r2SCAN+rVV10 with HSE06 band edges run on vertical MoSi2N4/WSeS heterostructure of monolayers finished: conduction band offset Ec(MoSi2N4) − Ec(WSeS) = 0.418 eV
r2SCAN+rVV10 with HSE06 band edges run on vertical SnO/MoS2 heterostructure of monolayers finished: conduction band offset Ec(SnO) − Ec(MoS2) = 1.89 eV